{"formula": "As2 Ni4 P2 Pd1 Rh3", "sg": "Pmm2, orthorhombic", "xc": "r²SCAN", "cell volume V [Å³]": 152.2, "number of atoms in the cell": 12, "volume per atom [Å³]": 12.68}